r2SCAN+U gives CsPuVI₆ in P312, trigonal a field gradient Vzz (Cs) of -4.26 ×10²¹ V/m², a field gradient's asymmetry (Cs) of 0.07, a quadrupole coupling size (Cs) of 0.354 MHz, a highest NQR line (Cs) of 0.076 MHz, a field gradient Vzz (V) of -0.195 ×10²¹ V/m² and a field gradient's asymmetry (V) of 0.77. DFT-r2SCAN gives TaWMo in Fmm2, orthorhombic a field gradient Vzz (Ta) of 7.07 ×10²¹ V/m², a field gradient's asymmetry (Ta) of 0.44, a quadrupole coupling size (Ta) of 542 MHz, a highest NQR line (Ta) of 114 MHz, a field gradient Vzz (W) of -4.12 ×10²¹ V/m² and a field gradient's asymmetry (W) of 0.09. DFT-r2SCAN predicts that YTiC2 in P63/mmc has a field gradient Vzz (C) of 2.10 ×10²¹ V/m² and a field gradient's asymmetry (C) of 0.00. r2SCAN+rVV10 gives BaCuSe2 in P4/nmm a field gradient Vzz (Ba) of 5.11 ×10²¹ V/m², a field gradient's asymmetry (Ba) of 0.00, a quadrupole coupling size (Ba) of 29.2 MHz, a highest NQR line (Ba) of 14.6 MHz, a field gradient Vzz (Cu) of -6.13 ×10²¹ V/m² and a field gradient's asymmetry (Cu) of 0.00.